Q: What does r2SCAN+U give for monoclinic Fr2 O5 Ti2 in C2/m?
A: The phonon contribution to the entropy (T = 50 K) is 40.5 J/(mol K), the phonon contribution to the entropy (T = 100 K) is 93.6 J/(mol K), the phonon contribution to the entropy (T = 200 K) is 180.0 J/(mol K), the phonon contribution to the entropy (T = 298 K) is 246.6 J/(mol K), the phonon contribution to the entropy (T = 600 K) is 384.3 J/(mol K) and the phonon contribution to the entropy (T = 1000 K) is 494.1 J/(mol K).

Q: What does r2SCAN+rVV10 give for KMnAs in P4/nmm?
A: The phonon contribution to the entropy (T = 50 K) is 10.8 J/(mol K), the phonon contribution to the entropy (T = 100 K) is 37.8 J/(mol K), the phonon contribution to the entropy (T = 200 K) is 80.1 J/(mol K), the phonon contribution to the entropy (T = 298 K) is 108.0 J/(mol K), the phonon contribution to the entropy (T = 600 K) is 159.3 J/(mol K) and the phonon contribution to the entropy (T = 1000 K) is 197.1 J/(mol K).

Task: estimate the r²SCAN result for rhombohedral O12 Se1 Y6 in R-3.
Answer: phonon contribution to the entropy (T = 50 K) 17 J/(mol K), phonon contribution to the entropy (T = 100 K) 78 J/(mol K), phonon contribution to the entropy (T = 200 K) 226 J/(mol K), phonon contribution to the entropy (T = 298 K) 357 J/(mol K), phonon contribution to the entropy (T = 600 K) 646 J/(mol K) and phonon contribution to the entropy (T = 1000 K) 878 J/(mol K)

Task: estimate the r2SCAN+U result for Co5SbO8 in C2/c.
Answer: phonon contribution to the entropy (T = 50 K) 11 J/(mol K), phonon contribution to the entropy (T = 100 K) 56 J/(mol K), phonon contribution to the entropy (T = 200 K) 164 J/(mol K), phonon contribution to the entropy (T = 298 K) 260 J/(mol K), phonon contribution to the entropy (T = 600 K) 472 J/(mol K) and phonon contribution to the entropy (T = 1000 K) 643 J/(mol K)

Task: estimate the r²SCAN result for cubic ordered Sr0.25Ca0.75O in Pm-3m.
Answer: phonon contribution to the entropy (T = 50 K) 1.6 J/(mol K), phonon contribution to the entropy (T = 100 K) 9.4 J/(mol K), phonon contribution to the entropy (T = 200 K) 29.0 J/(mol K), phonon contribution to the entropy (T = 298 K) 45.0 J/(mol K), phonon contribution to the entropy (T = 600 K) 77.2 J/(mol K) and phonon contribution to the entropy (T = 1000 K) 102.0 J/(mol K)

Task: estimate the r²SCAN result for Zr5Pt3 in P63/mcm.
Answer: phonon contribution to the entropy (T = 50 K) 51.2 J/(mol K), phonon contribution to the entropy (T = 100 K) 138.4 J/(mol K), phonon contribution to the entropy (T = 200 K) 258.4 J/(mol K), phonon contribution to the entropy (T = 298 K) 334.4 J/(mol K), phonon contribution to the entropy (T = 600 K) 471.2 J/(mol K) and phonon contribution to the entropy (T = 1000 K) 572.8 J/(mol K)

Task: estimate the r²SCAN result for orthorhombic Be1 Cd3 O4 in Pmn21.
Answer: phonon contribution to the entropy (T = 50 K) 25.6 J/(mol K), phonon contribution to the entropy (T = 100 K) 64.8 J/(mol K), phonon contribution to the entropy (T = 200 K) 132.0 J/(mol K), phonon contribution to the entropy (T = 298 K) 188.0 J/(mol K), phonon contribution to the entropy (T = 600 K) 308.8 J/(mol K) and phonon contribution to the entropy (T = 1000 K) 406.4 J/(mol K)

Task: estimate the r²SCAN result for monoclinic Ir1 Se1 Si1 in P21/c.
Answer: phonon contribution to the entropy (T = 50 K) 4.8 J/(mol K), phonon contribution to the entropy (T = 100 K) 20.7 J/(mol K), phonon contribution to the entropy (T = 200 K) 53.4 J/(mol K), phonon contribution to the entropy (T = 298 K) 78.3 J/(mol K), phonon contribution to the entropy (T = 600 K) 127.2 J/(mol K) and phonon contribution to the entropy (T = 1000 K) 164.7 J/(mol K)

Q: What does r2SCAN+U give for tetragonal Bi1 Cr1 O6 Sn1 in P42nm?
A: The phonon contribution to the entropy (T = 50 K) is 8.1 J/(mol K), the phonon contribution to the entropy (T = 100 K) is 36.0 J/(mol K), the phonon contribution to the entropy (T = 200 K) is 102.6 J/(mol K), the phonon contribution to the entropy (T = 298 K) is 162.9 J/(mol K), the phonon contribution to the entropy (T = 600 K) is 296.1 J/(mol K) and the phonon contribution to the entropy (T = 1000 K) is 405.0 J/(mol K).

Task: estimate the r2SCAN+rVV10 result for rhombohedral As1 Sb1 Se2 Te1 in R3m.
Answer: phonon contribution to the entropy (T = 50 K) 37.0 J/(mol K), phonon contribution to the entropy (T = 100 K) 95.0 J/(mol K), phonon contribution to the entropy (T = 200 K) 172.0 J/(mol K), phonon contribution to the entropy (T = 298 K) 219.5 J/(mol K), phonon contribution to the entropy (T = 600 K) 305.5 J/(mol K) and phonon contribution to the entropy (T = 1000 K) 369.0 J/(mol K)

Q: What does r²SCAN give for monoclinic Ag5 Ba2 S6 Y1 in C2/m?
A: The phonon contribution to the entropy (T = 50 K) is 98 J/(mol K), the phonon contribution to the entropy (T = 100 K) is 234 J/(mol K), the phonon contribution to the entropy (T = 200 K) is 430 J/(mol K), the phonon contribution to the entropy (T = 298 K) is 560 J/(mol K), the phonon contribution to the entropy (T = 600 K) is 797 J/(mol K) and the phonon contribution to the entropy (T = 1000 K) is 974 J/(mol K).

Q: What does r²SCAN give for antiperovskite Mn3ZnN in Pm-3m?
A: The phonon contribution to the entropy (T = 50 K) is 7.5 J/(mol K), the phonon contribution to the entropy (T = 100 K) is 34.5 J/(mol K), the phonon contribution to the entropy (T = 200 K) is 87.5 J/(mol K), the phonon contribution to the entropy (T = 298 K) is 127.5 J/(mol K), the phonon contribution to the entropy (T = 600 K) is 207.0 J/(mol K) and the phonon contribution to the entropy (T = 1000 K) is 269.0 J/(mol K).

Q: What does r²SCAN give for tetragonal In1 Mo1 O6 Sb1 in P42nm?
A: The phonon contribution to the entropy (T = 50 K) is 7.2 J/(mol K), the phonon contribution to the entropy (T = 100 K) is 35.1 J/(mol K), the phonon contribution to the entropy (T = 200 K) is 101.7 J/(mol K), the phonon contribution to the entropy (T = 298 K) is 162.0 J/(mol K), the phonon contribution to the entropy (T = 600 K) is 296.1 J/(mol K) and the phonon contribution to the entropy (T = 1000 K) is 405.0 J/(mol K).

Task: estimate the r²SCAN result for orthorhombic Dy2 O1 S2 in Pnma.
Answer: phonon contribution to the entropy (T = 50 K) 14.5 J/(mol K), phonon contribution to the entropy (T = 100 K) 46.0 J/(mol K), phonon contribution to the entropy (T = 200 K) 102.0 J/(mol K), phonon contribution to the entropy (T = 298 K) 144.0 J/(mol K), phonon contribution to the entropy (T = 600 K) 225.5 J/(mol K) and phonon contribution to the entropy (T = 1000 K) 288.0 J/(mol K)

Q: What does r2SCAN+rVV10 give for orthorhombic Ba1 P4 Te2 in Pnma?
A: The phonon contribution to the entropy (T = 50 K) is 39.2 J/(mol K), the phonon contribution to the entropy (T = 100 K) is 94.5 J/(mol K), the phonon contribution to the entropy (T = 200 K) is 177.8 J/(mol K), the phonon contribution to the entropy (T = 298 K) is 237.3 J/(mol K), the phonon contribution to the entropy (T = 600 K) is 351.4 J/(mol K) and the phonon contribution to the entropy (T = 1000 K) is 438.9 J/(mol K).

Q: What does r²SCAN give for cubic YF3 (yttrium fluoride) in Pm-3m?
A: The phonon contribution to the entropy (T = 50 K) is 15.6 J/(mol K), the phonon contribution to the entropy (T = 100 K) is 43.6 J/(mol K), the phonon contribution to the entropy (T = 200 K) is 89.6 J/(mol K), the phonon contribution to the entropy (T = 298 K) is 122.8 J/(mol K), the phonon contribution to the entropy (T = 600 K) is 187.6 J/(mol K) and the phonon contribution to the entropy (T = 1000 K) is 237.2 J/(mol K).
Experiment gives YF3 (Pnma) a standard entropy of 88.7 J/(mol K) (298 K).

Task: estimate the r²SCAN result for triclinic Na4PbO4 (sodium orthoplumbate) in P-1.
Answer: phonon contribution to the entropy (T = 50 K) 18.9 J/(mol K), phonon contribution to the entropy (T = 100 K) 66.6 J/(mol K), phonon contribution to the entropy (T = 200 K) 162.0 J/(mol K), phonon contribution to the entropy (T = 298 K) 234.0 J/(mol K), phonon contribution to the entropy (T = 600 K) 378.9 J/(mol K) and phonon contribution to the entropy (T = 1000 K) 490.5 J/(mol K)

Task: estimate the r²SCAN result for monoclinic Co1 S4 V2 in C2/m.
Answer: phonon contribution to the entropy (T = 50 K) 9.1 J/(mol K), phonon contribution to the entropy (T = 100 K) 41.3 J/(mol K), phonon contribution to the entropy (T = 200 K) 116.2 J/(mol K), phonon contribution to the entropy (T = 298 K) 175.0 J/(mol K), phonon contribution to the entropy (T = 600 K) 289.1 J/(mol K) and phonon contribution to the entropy (T = 1000 K) 376.6 J/(mol K)

Task: estimate the r²SCAN result for hexagonal Ga(IO3)3 (gallium iodate) in P63.
Answer: phonon contribution to the entropy (T = 50 K) 30 J/(mol K), phonon contribution to the entropy (T = 100 K) 90 J/(mol K), phonon contribution to the entropy (T = 200 K) 202 J/(mol K), phonon contribution to the entropy (T = 298 K) 291 J/(mol K), phonon contribution to the entropy (T = 600 K) 485 J/(mol K) and phonon contribution to the entropy (T = 1000 K) 641 J/(mol K)

Q: What does r2SCAN+U give for monoclinic CoB2O4 (cobalt metaborate) in C2/c?
A: The phonon contribution to the entropy (T = 50 K) is 2.1 J/(mol K), the phonon contribution to the entropy (T = 100 K) is 11.9 J/(mol K), the phonon contribution to the entropy (T = 200 K) is 41.3 J/(mol K), the phonon contribution to the entropy (T = 298 K) is 73.5 J/(mol K), the phonon contribution to the entropy (T = 600 K) is 158.2 J/(mol K) and the phonon contribution to the entropy (T = 1000 K) is 236.6 J/(mol K).

Q: What does r²SCAN give for trigonal Tb2O2S (terbium oxysulfide) in P-3m1?
A: The phonon contribution to the entropy (T = 50 K) is 9.0 J/(mol K), the phonon contribution to the entropy (T = 100 K) is 33.0 J/(mol K), the phonon contribution to the entropy (T = 200 K) is 82.5 J/(mol K), the phonon contribution to the entropy (T = 298 K) is 121.5 J/(mol K), the phonon contribution to the entropy (T = 600 K) is 201.0 J/(mol K) and the phonon contribution to the entropy (T = 1000 K) is 263.0 J/(mol K).

Task: estimate the r2SCAN+U result for orthorhombic F1 O3 V2 in Imma.
Answer: phonon contribution to the entropy (T = 50 K) 3.0 J/(mol K), phonon contribution to the entropy (T = 100 K) 16.2 J/(mol K), phonon contribution to the entropy (T = 200 K) 57.6 J/(mol K), phonon contribution to the entropy (T = 298 K) 97.2 J/(mol K), phonon contribution to the entropy (T = 600 K) 186.0 J/(mol K) and phonon contribution to the entropy (T = 1000 K) 258.6 J/(mol K)

Task: estimate the r2SCAN+rVV10 result for orthorhombic As4 Ca3 In2 in Pnnm.
Answer: phonon contribution to the entropy (T = 50 K) 37.8 J/(mol K), phonon contribution to the entropy (T = 100 K) 118.8 J/(mol K), phonon contribution to the entropy (T = 200 K) 245.7 J/(mol K), phonon contribution to the entropy (T = 298 K) 328.5 J/(mol K), phonon contribution to the entropy (T = 600 K) 481.5 J/(mol K) and phonon contribution to the entropy (T = 1000 K) 595.8 J/(mol K)

Q: What does r²SCAN give for CsCl-type YIr?
A: The phonon contribution to the entropy (T = 50 K) is 9.4 J/(mol K), the phonon contribution to the entropy (T = 100 K) is 29.6 J/(mol K), the phonon contribution to the entropy (T = 200 K) is 59.0 J/(mol K), the phonon contribution to the entropy (T = 298 K) is 77.8 J/(mol K), the phonon contribution to the entropy (T = 600 K) is 112.0 J/(mol K) and the phonon contribution to the entropy (T = 1000 K) is 137.4 J/(mol K).

Task: estimate the r2SCAN+U+rVV10 result for triclinic Co1 F12 Ta2 in P-1.
Answer: phonon contribution to the entropy (T = 50 K) 45 J/(mol K), phonon contribution to the entropy (T = 100 K) 126 J/(mol K), phonon contribution to the entropy (T = 200 K) 273 J/(mol K), phonon contribution to the entropy (T = 298 K) 386 J/(mol K), phonon contribution to the entropy (T = 600 K) 618 J/(mol K) and phonon contribution to the entropy (T = 1000 K) 801 J/(mol K)

Q: What does r2SCAN+rVV10 give for orthorhombic Ba1 Cl6 Na4 in Cmcm?
A: The phonon contribution to the entropy (T = 50 K) is 45 J/(mol K), the phonon contribution to the entropy (T = 100 K) is 144 J/(mol K), the phonon contribution to the entropy (T = 200 K) is 300 J/(mol K), the phonon contribution to the entropy (T = 298 K) is 403 J/(mol K), the phonon contribution to the entropy (T = 600 K) is 590 J/(mol K) and the phonon contribution to the entropy (T = 1000 K) is 729 J/(mol K).

Q: What does r²SCAN give for tetragonal As1 Ni1 Rh1 in P4/nmm?
A: The phonon contribution to the entropy (T = 50 K) is 7.2 J/(mol K), the phonon contribution to the entropy (T = 100 K) is 28.5 J/(mol K), the phonon contribution to the entropy (T = 200 K) is 67.2 J/(mol K), the phonon contribution to the entropy (T = 298 K) is 93.9 J/(mol K), the phonon contribution to the entropy (T = 600 K) is 144.3 J/(mol K) and the phonon contribution to the entropy (T = 1000 K) is 182.1 J/(mol K).

Q: What does r²SCAN give for hexagonal Ga2 P2 Sr1 in P63/mmc?
A: The phonon contribution to the entropy (T = 50 K) is 13.5 J/(mol K), the phonon contribution to the entropy (T = 100 K) is 47.5 J/(mol K), the phonon contribution to the entropy (T = 200 K) is 108.5 J/(mol K), the phonon contribution to the entropy (T = 298 K) is 152.0 J/(mol K), the phonon contribution to the entropy (T = 600 K) is 235.0 J/(mol K) and the phonon contribution to the entropy (T = 1000 K) is 298.0 J/(mol K).

Q: What does r²SCAN give for hexagonal magnesium diboride (MgB2)?
A: The phonon contribution to the entropy (T = 50 K) is 0.3 J/(mol K), the phonon contribution to the entropy (T = 100 K) is 3.6 J/(mol K), the phonon contribution to the entropy (T = 200 K) is 18.0 J/(mol K), the phonon contribution to the entropy (T = 298 K) is 34.2 J/(mol K), the phonon contribution to the entropy (T = 600 K) is 75.0 J/(mol K) and the phonon contribution to the entropy (T = 1000 K) is 110.1 J/(mol K).
In the lab, it shows a standard entropy of 8.6 cal/(mol K) (298 K).

Q: What does r²SCAN give for Ta2GaC MAX phase?
A: The phonon contribution to the entropy (T = 50 K) is 9.2 J/(mol K), the phonon contribution to the entropy (T = 100 K) is 35.2 J/(mol K), the phonon contribution to the entropy (T = 200 K) is 78.4 J/(mol K), the phonon contribution to the entropy (T = 298 K) is 109.6 J/(mol K), the phonon contribution to the entropy (T = 600 K) is 172.4 J/(mol K) and the phonon contribution to the entropy (T = 1000 K) is 221.6 J/(mol K).

Q: What does r2SCAN+rVV10 give for Ba2YInS5 in Cmc21?
A: The phonon contribution to the entropy (T = 50 K) is 38.7 J/(mol K), the phonon contribution to the entropy (T = 100 K) is 109.8 J/(mol K), the phonon contribution to the entropy (T = 200 K) is 227.7 J/(mol K), the phonon contribution to the entropy (T = 298 K) is 308.7 J/(mol K), the phonon contribution to the entropy (T = 600 K) is 459.9 J/(mol K) and the phonon contribution to the entropy (T = 1000 K) is 573.3 J/(mol K).

Q: What does r²SCAN give for SrAg2GeSe2S2 in C2?
A: The phonon contribution to the entropy (T = 50 K) is 64.0 J/(mol K), the phonon contribution to the entropy (T = 100 K) is 144.0 J/(mol K), the phonon contribution to the entropy (T = 200 K) is 255.2 J/(mol K), the phonon contribution to the entropy (T = 298 K) is 328.8 J/(mol K), the phonon contribution to the entropy (T = 600 K) is 464.0 J/(mol K) and the phonon contribution to the entropy (T = 1000 K) is 564.8 J/(mol K).